Calculated properties

Mn2Cr4Se7S [R3m] | r2SCAN meta-GGA | enthalpy of formation -0.92 eV atom⁻¹
AlPBr4Cl4 [No. 115] | r2SCAN meta-GGA | enthalpy of formation -0.96 eV atom⁻¹
ZrFe2SiB [No. 63] | r2SCAN meta-GGA | enthalpy of formation -0.41 eV atom⁻¹
TiAlRu2 [No. 123] | TPSS (remark: doubtful: it includes the strain energy of another functional's geometry) | enthalpy of formation -0.76 eV atom⁻¹
Rb2O3(ClO4) [P21/m] | r2SCAN meta-GGA | enthalpy of formation -0.70 eV atom⁻¹
Cu2MnTe2 [No. 115] | r2SCAN+rVV10 | enthalpy of formation -0.13 eV atom⁻¹
Ga4GeS4 [I-4] | r2SCAN meta-GGA | enthalpy of formation -0.66 eV atom⁻¹
BiAlCl6 [P-31c] | r2SCAN+rVV10 | enthalpy of formation -1.51 eV atom⁻¹
Ba2CuTeO6 [No. 139] | r2SCAN meta-GGA | enthalpy of formation -2.00 eV atom⁻¹
Co8O3(PO4)4Cl [No. 1] | r2SCAN+U | enthalpy of formation -1.81 eV atom⁻¹
Rb2PtCl6 (rubidium hexachloroplatinate(IV)) [No. 225] | r2SCAN+rVV10 | enthalpy of formation -1.55 eV atom⁻¹ [experiment: formation enthalpy = -1245.6 kJ/mol, or -1.4344 eV/atom (298 K)]
HfNF [P4/nmm] | HSE06 hybrid DFT | enthalpy of formation -2.56 eV atom⁻¹
WF3 (tungsten trifluoride) [No. 12] | r2SCAN+U+rVV10 | enthalpy of formation -2.39 eV atom⁻¹
K2Li2Be3F10 [No. 43] | r2SCAN+rVV10 | enthalpy of formation -3.38 eV atom⁻¹
MgPdIn [No. 216] | r2SCAN meta-GGA | enthalpy of formation -0.49 eV atom⁻¹
Na4BaTe2 [No. 11] | r2SCAN+rVV10 | enthalpy of formation -1.04 eV atom⁻¹
MnF4 (manganese tetrafluoride) [No. 43] | r2SCAN+rVV10 | enthalpy of formation -2.61 eV atom⁻¹ [experiment: MnF4 (phase not stated): formation enthalpy = -1108 kJ/mol (298 K)]
Ga2HfTe4 [No. 164] | r2SCAN meta-GGA | enthalpy of formation -0.67 eV atom⁻¹
ThBe2H2 [No. 191] | r2SCAN meta-GGA | enthalpy of formation -0.29 eV atom⁻¹
PbCl2 [P-62m] | r2SCAN+rVV10 | enthalpy of formation -1.45 eV atom⁻¹ [experiment: PbCl2 (C23, Pnma): formation enthalpy = -359.4 kJ/mol (298.15 K)]
BaNb2O6 (barium metaniobate) [No. 51] | r2SCAN meta-GGA | enthalpy of formation -3.08 eV atom⁻¹
half-Heusler MgCuBi | r2SCAN+rVV10 | enthalpy of formation -0.14 eV atom⁻¹
FeS2O6F2 [No. 5] | r2SCAN+U | enthalpy of formation -1.69 eV atom⁻¹
Hf2NF2 [No. 164] | r2SCAN+rVV10 | enthalpy of formation -2.55 eV atom⁻¹
NdPtSb [No. 186] | r2SCAN+rVV10 | enthalpy of formation -1.26 eV atom⁻¹
V2OF2 [No. 15] | r2SCAN+U+rVV10 | enthalpy of formation -2.51 eV atom⁻¹
Ta2TiCN2 [No. 187] | DFT (PBEsol) | enthalpy of formation -1.07 eV atom⁻¹
Sr3LaSb3 [No. 161] | r2SCAN meta-GGA | enthalpy of formation -1.37 eV atom⁻¹
TbMnWO6 [No. 14] | r2SCAN+U | enthalpy of formation -2.70 eV atom⁻¹
Li2(BF4)F [No. 12] | r2SCAN meta-GGA | enthalpy of formation -3.16 eV atom⁻¹
Pt2SnTe2 [No. 12] | r2SCAN+rVV10 | enthalpy of formation -0.41 eV atom⁻¹
β-Mn2V2O7 [C2/m] | r2SCAN meta-GGA | enthalpy of formation -2.42 eV atom⁻¹